DFT results

r2SCAN+D3(BJ)-ATM predicts that BiNbC2 (P63mc) has a volume of the unit cell (8 atoms) of 154.2 Å³.